BaLaO6Ru2 (P4/mmm); PBEsol+SOC (remark: another spin order may be lower); magnetic moment per formula unit 2.44 μB
Co2CuGe3 (Pmc21); r²SCAN; total spin moment 0.00 μB per formula unit